Calculated properties

When orthorhombic SnHf2 [No. 65] is calculated with r2SCAN, the formation energy is -0.33 eV/atom.
We ran LDA on tetragonal Ge2N2O [No. 139] and found that its formation energy is -0.54 eV/atom.
When orthorhombic Al3Pd2Ag2 [No. 44] is calculated with PBEsol, the formation energy is -0.45 eV/atom.
When BeHgZn3S5 [R3m] is calculated with HSE06, the formation energy is -0.80 eV/atom.
When monoclinic ordered Ba1.5Sr0.5H3Br [No. 8] is calculated with PBEsol, the formation energy is -1.06 eV/atom.
We ran r2SCAN on hexagonal CrAs2 [No. 194] and found that its formation energy is 0.05 eV/atom.
We ran PBEsol on orthorhombic SnTi3 [No. 63] and found that its formation energy is -0.36 eV/atom.
We ran PBEsol on monoclinic ordered ZnSnAs1.5Sb0.5 [No. 5] and found that its formation energy is -0.10 eV/atom.
When diaspore (AlO(OH)) [Pnma] is calculated with r²SCAN+rVV10, the formation energy is -2.55 eV/atom. As measured, it has a formation enthalpy of -1000 kJ/mol (α, orthorhombic, 298.15 K).
When cubic pyrochlore Re2Cd2O7 is calculated with r²SCANh, the formation energy is -1.53 eV/atom.
We ran PBEsol on orthorhombic Pd2NdSrAs2 [No. 44] and found that its formation energy is -1.07 eV/atom.
We ran r²SCAN+rVV10 on Sr4ZrN4 [P-1] and found that its formation energy is -1.18 eV/atom.
When filled skutterudite Fe4CeP12 is calculated with revTPSS, the formation energy is -0.69 eV/atom.
When alpha-BeCl2 [Ibam] is calculated with HSE06+D3, the formation energy is -1.59 eV/atom. Experiment gives it a formation enthalpy of -494 kJ/mol (SiS2 type).
When LiBS2O8 [Pc] is calculated with r2SCAN, the formation energy is -1.77 eV/atom.
We ran rSCAN on cubic AgY2Mg [No. 225] (remark: doubtful: it includes the strain energy of another functional's geometry) and found that its formation energy is -0.18 eV/atom.
We ran HSE06 on orthorhombic RhHfP [No. 62] and found that its formation energy is -1.47 eV/atom.
When rhombohedral ordered LiPbP0.5Sb0.5 [No. 160] is calculated with AM05, the formation energy is -0.15 eV/atom.
When SnCd3S2Se2 [R3m] is calculated with AM05 (remark: doubtful: it includes the strain energy of another functional's geometry), the formation energy is -0.44 eV/atom.
When triclinic GaAg6Mg [No. 2] is calculated with r2SCAN, the formation energy is 0.00 eV/atom.
We ran HSE06 on monoclinic Zn3V2Nb [No. 12] and found that its formation energy is -0.03 eV/atom.
We ran r²SCAN+U on monoclinic Mo3Cu2YbO12 [No. 11] and found that its formation energy is -1.97 eV/atom.
We ran r²SCAN+rVV10 on rhombohedral AmCsI6 [No. 166] and found that its formation energy is -1.00 eV/atom.
When Ba2Sr2Ag [P4/mmm] is calculated with LDA, the formation energy is -0.06 eV/atom.